Calculated properties

an independent-particle absorption spectrum (r2SCAN, shifted to HSE06's gap) gives Hg3GaSn2F9 (space group P-1) an optical birefringence at 589 nm of 0.919, a RI at 589 nm of 2.26 and a calculated absorption onset offset E_onset − Eg of 0.51 eV. r2SCAN+rVV10 predicts that Na3AuTe2 (space group R-3c) (gap: own, wavelength: 589, thickness: 500) has an optical birefringence at 589 nm of 0.924. an independent-particle absorption spectrum (r2SCAN+rVV10, shifted to HSE06's gap) predicts that Cs2PtS2 (space group #71) has an optical birefringence at 589 nm of 0.667, a RI at 589 nm of 2.47 and a calculated absorption onset offset E_onset − Eg of 0.40 eV. an independent-particle absorption spectrum (r2SCAN+rVV10, shifted to HSE06's gap) gives WO(P2O7) (space group #12) an optical birefringence at 589 nm of 0.107, a RI at 589 nm of 1.91 and a calculated absorption onset offset E_onset − Eg of 0.48 eV.